DFT results

Calculations on a copper-site vacancy in stannite Cu<sub>2</sub>CdSnS<sub>4</sub> (at the defect's most favorable μ limit) with r2SCAN with HSE06 band edges yield a defect formation energy E^f for a mid-gap Fermi level of 0.58 eV.
Calculations on a tellurium antisite on the zinc site in rhombohedral ordered Cd<sub>0.5</sub>Zn<sub>0.5</sub>Te (R3m) (at the defect's most favorable μ limit) with r2SCAN+rVV10 with HSE06 band edges yield a defect formation energy E^f for a mid-gap Fermi level of 1.54 eV.
Calculations on antimony at the germanium position in monoclinic Ag<sub>2</sub>CdGeTe<sub>3</sub>Se (Cm) (at the defect's most favorable μ limit) with r2SCAN+rVV10 with HSE06 band edges yield a defect formation energy E^f for a mid-gap Fermi level of 1.03 eV.
With r2SCAN+rVV10 with HSE06 band edges, we obtain for a vacancy on the Mg sublattice in Ag2MgSiTe4 (I-42m, #121) (growth conditions giving the lowest defect formation energy) (remark: further charges may be stable) a defect formation energy E^f for a mid-gap Fermi level of 0.44 eV.
Calculations on an oxygen-site vacancy in orthorhombic La<sub>3</sub>NbO<sub>7</sub> (Cmcm) (16h position, fractional coordinates 0.12, 0.31, 0.53, optimal growth conditions for forming this defect) with r2SCAN with HSE06 band edges (remark: further charges may be stable; The perfect crystal gains by a distortion that a defect or a carrier set off in another calculation, so it is probably unstable at 0 K, and these numbers are for the undistorted form) yield a defect formation energy E^f for a mid-gap Fermi level of -2.35 eV.
Calculations on a nitrogen-site vacancy in orthorhombic Mg<sub>2</sub>GaPN<sub>4</sub> (Pmn2<sub>1</sub>) (4b site (0.22, 0.81, 0.09), under growth conditions most favorable to the defect) with r2SCAN with HSE06 band edges (remark: further charges may be stable) yield a defect formation energy E^f for a mid-gap Fermi level of 2.17 eV.
Calculations on a copper-site vacancy in trigonal SrCu<sub>2</sub>GeS<sub>4</sub> (P3<sub>2</sub>21) (at the defect's most favorable μ limit) with r2SCAN with HSE06 band edges yield a defect formation energy E^f for a mid-gap Fermi level of -0.17 eV.
Calculations on C on Sb's site in Sr2MgBiSb (Cmc21) (in the growth that favours it most) with r2SCAN+rVV10 with HSE06 band edges yield a defect formation energy E^f for a mid-gap Fermi level of 3.10 eV.
Calculations on aluminum at the magnesium position in normal spinel MgIn<sub>2</sub>S<sub>4</sub> (at the defect's most favorable μ limit) with r2SCAN with HSE06 band edges yield a defect formation energy E^f for a mid-gap Fermi level of -0.46 eV.
Calculations on chlorine at the oxygen position in monoclinic SrBi<sub>2</sub>O<sub>4</sub> (C2/m) (most favourable growth environment for this defect, position 4i, (x, y, z) = (0.21, 0, 0.85)) with r2SCAN+rVV10 with HSE06 band edges (remark: further charges may be stable) yield a defect formation energy E^f for a mid-gap Fermi level of 1.29 eV.
Calculations on germanium at the phosphorus position in 2-MnP<sub>4</sub> (most favourable growth environment for this defect, position 2i, (x, y, z) = (0.4, 0.3, 0.96)) with r2SCAN with HSE06 band edges yield a defect formation energy E^f for a mid-gap Fermi level of 0.68 eV.
With r2SCAN+rVV10 with HSE06 band edges, we obtain for tellurium at the bismuth position in half-Heusler LaPdBi (at the defect's most favorable μ limit) a defect formation energy E^f for a mid-gap Fermi level of 0.36 eV.